Zr3CP (Cmcm) | r2SCAN meta-GGA | mass density 6.31 g/cm³ | E_hull (compound itself excluded from the hull) -37 meV per atom | atomization energy per atom 6.79 eV/atom | total DOS at the Fermi energy 0.38 per eV per atom
Sr2MgTeO6 (C2/m) | r2SCAN meta-GGA | mass density 5.65 g/cm³ | E_hull (compound itself excluded from the hull) -64 meV per atom | atomization energy per atom 5.01 eV/atom
non-crystalline Fe71Si8B21 (at.%) | r2SCAN meta-GGA (remark: a learned potential made the glass) | ρ 7.01 g/cm³
ZnGeTeO6 (P321) | r2SCAN meta-GGA | mass density 6.49 g/cm³ | E_hull (compound itself excluded from the hull) 57 meV per atom | atomization energy per atom 4.11 eV/atom
Si11Sb18S71 glass (at.%) | a learned potential (remark: the network and its density may be an artifact of the potential) | ρ 2.842 g/cm³ | atomic number density ρ0 35.827 atoms/nm³
Mn8Si3Sb3 (Fmm2) | r2SCAN meta-GGA | mass density 6.35 g/cm³ | E_hull (compound itself excluded from the hull) 170 meV per atom | atomization energy per atom 3.54 eV/atom | total DOS at the Fermi energy 0.53 per eV per atom
NaWSi2 (I4/mmm) | r2SCAN meta-GGA | mass density 5.92 g/cm³ | E_hull (compound itself excluded from the hull) 216 meV per atom | atomization energy per atom 4.61 eV/atom | total DOS at the Fermi energy 0.46 per eV per atom
YTaS4 (P2/m) | r2SCAN+D3(BJ) | mass density 4.806 g/cm³ | ⟨dNN⟩ 2.487 Å | length of lattice vector a 5.768 Å | b 3.647 Å | cell length c 6.540 Å | conventional-cell β 91.00 °
NbMn4Pb (F-43m) | r2SCAN meta-GGA | mass density 8.294 g/cm³ | ⟨dNN⟩ 2.762 Å | length of lattice vector a 7.467 Å | mean Pb-site bond distance (CN = 16) 3.134 Å
Tc2Pt7 (C2/m) | r2SCAN meta-GGA | mass density 19.22 g/cm³ | atomization energy per atom 5.94 eV/atom | total DOS at the Fermi energy 0.997 per eV per atom
Hf2ZrO6 (P42/mnm) | r2SCAN meta-GGA | mass density 7.93 g/cm³ | E_hull (compound itself excluded from the hull) 48 meV per atom | atomization energy per atom 7.67 eV/atom
ordered KBr0.5Cl0.5 (P4/nmm), 2/2 superlattice | r2SCAN meta-GGA | mass density 2.385 g/cm³ | ⟨dNN⟩ 3.162 Å | length of lattice vector a 4.573 Å | cell length c 12.89 Å | avg. distance from Br to its 6 NNs 3.256 Å | avg. distance from Cl to its 6 NNs 3.205 Å
Tl2Hf5TaSb3S18 (P321) | r2SCAN meta-GGA | mass density 4.63 g/cm³ | atomization energy per atom 4.80 eV/atom
Ta3O2 (P4/mmm) | r2SCAN meta-GGA | mass density 13.21 g/cm³ | E_hull (compound itself excluded from the hull) 268 meV per atom | atomization energy per atom 7.39 eV/atom | total DOS at the Fermi energy 0.52 per eV per atom
Hf6Cu7Zn16 (Fm-3m) | r2SCAN meta-GGA | mass density 10.04 g/cm³ | E_hull (compound itself excluded from the hull) -19 meV per atom | atomization energy per atom 3.31 eV/atom | total DOS at the Fermi energy 0.46 per eV per atom
gallium mononitride (P63mc) | r2SCAN meta-GGA | mass density 4.13 g/cm³ | E_hull (compound itself excluded from the hull) 499 meV per atom | atomization energy per atom 3.97 eV/atom [experiment: GaN (wurtzite, P63mc): density = 6.1 g/cm³ (300 K), cohesive energy = 4.48 eV per atom]
VCo2Ni (R-3m) | r2SCAN meta-GGA | mass density 8.69 g/cm³
La2AlWN5 (C2/m) | r2SCAN meta-GGA | mass density 6.29 g/cm³ | E_hull (compound itself excluded from the hull) 130 meV per atom | atomization energy per atom 6.15 eV/atom
CuSiP2 (I-42d) | r2SCAN meta-GGA | mass density 3.60 g/cm³
NbFeAl (Cmcm) | r2SCAN meta-GGA | mass density 6.70 g/cm³ | E_hull (compound itself excluded from the hull) 6 meV per atom | atomization energy per atom 5.19 eV/atom | total DOS at the Fermi energy 0.89 per eV per atom
(ZnO)0.808(WO3)0.155(In2O3)0.036 glass | r2SCAN+rVV10 (remark: a learned potential made the glass) | ρ 6.23 g/cm³
Fe2BiSbO8 (Immm) | r2SCAN meta-GGA (remark: not the ground state) | mass density 6.811 g/cm³ | ⟨dNN⟩ 2.005 Å | length of lattice vector a 6.316 Å | b 6.543 Å | cell length c 6.731 Å | avg. distance from Bi to its 6 NNs 2.099 Å
WSi2N4 (P63/mmc) | r2SCAN meta-GGA | mass density 6.72 g/cm³ | E_hull (compound itself excluded from the hull) -74 meV per atom | atomization energy per atom 6.31 eV/atom
gamma′-TiNi3 | r2SCAN meta-GGA | mass density 8.16 g/cm³ | atomization energy per atom 5.11 eV/atom | total DOS at the Fermi energy 0.185 per eV per atom
Cu2Sn (Pnma) | DFT (PBEsol) | mass density 8.796 g/cm³ | ⟨dNN⟩ 2.595 Å | length of lattice vector a 6.377 Å | b 3.741 Å | cell length c 7.781 Å | avg. distance from Sn to its 12 NNs 2.875 Å
(Al2O3)0.504(SiO2)0.376(HfO2)0.12 glass | r2SCAN+rVV10 (remark: a learned potential made the glass) | ρ 3.556 g/cm³ | modulus of elasticity 123 GPa | average cation CN 4.59 | avg. bond length 1.804 Å | formation energy per atom -3.16 eV/atom
Y2CSe (R-3m) | rev-vdW-DF2 | mass density 5.61 g/cm³ | E_hull (compound itself excluded from the hull) -38 meV per atom
Ni3Pd11Sb2 (C2/m) | r2SCAN meta-GGA | mass density 11.15 g/cm³ | E_hull (compound itself excluded from the hull) 47 meV per atom | atomization energy per atom 4.20 eV/atom
Cs4Sb2O5 (Cm) | r2SCAN+rVV10 | mass density 4.90 g/cm³
Y2CoNiSe6 (R-3) | r2SCAN meta-GGA | mass density 6.389 g/cm³ | ⟨dNN⟩ 2.521 Å | length of lattice vector a 7.114 Å | cell length c 13.69 Å | avg. distance from Y to its 11 NNs 3.117 Å
SrAuCdGe2 (I-4m2) | r2SCAN meta-GGA | mass density 8.069 g/cm³ | ⟨dNN⟩ 2.761 Å | length of lattice vector a 4.479 Å | cell length c 11.12 Å | mean Sr-site bond distance (CN = 16) 3.486 Å
Si0.73Al0.27O0.369N0.997 glass | r2SCAN+rVV10 (remark: a learned potential made the glass) | ρ 3.031 g/cm³ | modulus of elasticity 216 GPa | average cation CN 4.07 | avg. bond length 1.757 Å | formation energy per atom -1.60 eV/atom